DFT results

crystal, symmetry, method, min. Mn–1NN distance [angstrom], longest Mn bond length in the first coordination shell [angstrom]
monoclinic IrMn2, C2/m, r²SCAN, 2.348, 2.728